| Formula | Symmetry | Theory | Result |
|---|---|---|---|
| InZrI6 | C2 | r2SCAN+rVV10 | electron mass (along a) 1.4 m_e; electron mass (along b) 2.0 m_e |
| P21/c La2Si2O7(011) on F-43m SiC(110) | - | r2SCAN+rVV10 with HSE06 band edges | valence offset (film less substrate) -1.09 eV; conduction offset (film less substrate) 3.63 eV |